DFT results

Task: estimate the r2SCAN+rVV10 result for C<sub>12</sub>H<sub>12</sub>Cl<sub>2</sub>CuN<sub>8</sub>O<sub>8</sub> (C2/m, #12).
Answer: conduction-band density-of-states effective mass 18 m_0, effective conduction band density of states (300 K) 2e+21 cm^-3, energy separation to the next conduction band of the same spin 2.04 eV, energy offset to the CBM of the other spin channel 2.02 eV, effective mass (holes) 2.3 m_0 and m<sub>dh</sub>* 3.8 m_0

Task: estimate the r2SCAN+rVV10 result for C<sub>7</sub>H<sub>9</sub>N (Fdd2, #43).
Answer: conduction-band density-of-states effective mass 5.6 m_0, effective conduction band density of states (300 K) 3.4e+20 cm^-3, spacing of the two lowest CBs 0.00 eV, effective mass (holes) 3.8 m_0, m<sub>dh</sub>* 14 m_0 and valence-band effective DOS at 300 K 1.3e+21 cm^-3

Task: estimate the r2SCAN+rVV10 result for Ag2In2Te3Se (C2).
Answer: conduction-band density-of-states effective mass 0.068 m_0, effective conduction band density of states (300 K) 4.4e+17 cm^-3, spacing of the two lowest CBs 1.75 eV, effective mass (holes) 0.49 m_0, m<sub>dh</sub>* 0.59 m_0 and valence-band effective DOS at 300 K 1.1e+19 cm^-3

Q: What does r2SCAN+rVV10 give for potassium magnesium iridium chloride (KMgIrCl<sub>6</sub>) (P-31c, #163)?
A: The conduction-band density-of-states effective mass is 22 m_0, the effective conduction band density of states (300 K) is 2.5e+21 cm^-3, the spacing of the two lowest CBs is 0.00 eV, the effective mass (holes) is 8.0 m_0, the m<sub>dh</sub>* is 16 m_0 and the valence-band effective DOS at 300 K is 1.6e+21 cm^-3.